Computed values

hexagonal BaLaPd$_{4}$Sn$_{2}$(10-11) (P-6m2, no. 187), Pd-terminated, with La beneath / r²SCAN / workfunction 3.2 eV
L21 ScCu$_{2}$Al(110), 8.7 Å slab / PBEsol / workfunction 3.9 eV
Y3Ge5 (Fdd2), (031) surface, ending in Ge over Ge and 3 Y / r²SCAN / workfunction 3.8 eV
rhombohedral NaZr$_{2}$AsTe$_{2}$(0001) (R-3m, no. 166), terminated by a half-occupied layer of Na, with Te beneath / r2SCAN+rVV10 / workfunction 1.6 eV
BaMgAuZn (R3m), (11-20) surface, 4.7 Å film / HSE06 / workfunction 2.5 eV
monoclinic Ti$_{3}$VMo(10-2) (P2$_{1}$/m, no. 11) / r²SCAN / workfunction 3.9 eV
orthorhombic Pd$_{8}$CuSi$_{2}$(001) (Immm, no. 71), 11.4 Å slab / r²SCAN / workfunction 5.0 eV
CaFeCoB6 (Imm2), (130) surface / r²SCAN / workfunction 4.0 eV
Hf2Nb3TiC6 (C2/m), (100) surface, 9.5 Å film / r²SCAN / workfunction 3.5 eV
tetragonal CoPt$_{5}$Ni$_{4}$(110) (P4/mmm, no. 123), 5.7 Å slab / AM05 / workfunction 5.0 eV
Y5Rh2In4 (Pbam), (110) surface, ending in In over Y / r²SCAN / workfunction 3.3 eV
tetragonal RuGa$_{3}$(100) (P4$_{2}$/mnm, no. 136), terminated by 2 Ga, with RuGa$_{2}$ beneath / r²SCAN / workfunction 4.3 eV
CaMg4Sn2 (P42/mnm), (100) surface, ending in half a plane of Ca over Mg / r²SCAN / workfunction 3.4 eV
orthorhombic TaIrSi(100) (Pnma, no. 62), terminated by a half-occupied layer of Ta, with Ta beneath / r²SCAN / workfunction 4.0 eV
tetragonal Cr$_{2}$Rh$_{3}$(001) (I4/mmm, no. 139) / r²SCAN / workfunction 4.6 eV
tetragonal Sc$_{3}$ZrO(111) (P4/mmm, no. 123) / r²SCAN / workfunction 3.8 eV
tetragonal Pt$_{3}$PdNi$_{4}$(110) (P4mm, no. 99), 9.5 Å slab / PBEsol / workfunction 5.4 eV
cesium tantalum gallium telluride (CsTa₁₃GaTe₄) (Pmmm), (001) slab / r²SCAN / workfunction 1.1 eV
LuFe$_{4}$Ge$_{2}$, (100)-oriented slab, thickness of about 10 Å, with substitution of the outermost Ge by Pb / HSE06 (remark: doubtful) / workfunction 4.5 eV
monoclinic FePt$_{2}$Ni$_{6}$(100) (C2/m, no. 12), 7.7 Å slab / r²SCAN / workfunction 4.5 eV
cubic EuPt$_{4}$In(110) (F-43m, no. 216), terminated by a half-occupied layer of Pt, with EuPt$_{2}$In beneath / r²SCAN / workfunction 4.0 eV
ThSi2-type barium digermanide(101) (I4$_{1}$/amd, no. 141) / r²SCAN / workfunction 2.1 eV
tetragonal TiW$_{7}$(312) (P4/mmm, no. 123) / r²SCAN / workfunction 4.2 eV
Ag3SeF8 (C222), (111) surface, ending in F over F / r²SCAN / workfunction 7.2 eV
tetragonal NiCuZnAl(110) (P4mm, no. 99), 4.1 Å slab / HISS / workfunction 4.6 eV
hexagonal ErMg$_{2}$(10-10) (P6$_{3}$/mmc, no. 194), terminated by a half-occupied layer of Mg, with 2 Mg and Er$_{2}$Mg beneath / r²SCAN / workfunction 3.6 eV
cubic Mg$_{3}$AlN(310) (Pm-3m, no. 221) / r²SCAN / workfunction 3.5 eV
La3NiSi3 (Imm2), (010) surface, 6.5 Å film / r2SCAN+rVV10 / workfunction 3.7 eV
orthorhombic Ba$_{2}$Au$_{2}$Sn(010) (Immm, no. 71), 12.8 Å slab / PBEsol / workfunction 3.4 eV
titanium manganese carbide (Ti₄MnC₅) (I4/m), (001) slab / r²SCAN / workfunction 4.6 eV
rhombohedral MnPdS$_{2}$(11-20) (R-3m, no. 166), 4.7 Å slab / PBEsol / workfunction 5.2 eV
La3N2S (P-3m1), (11-20) surface, 9.5 Å film / vdW-DF3-opt1 / workfunction 2.5 eV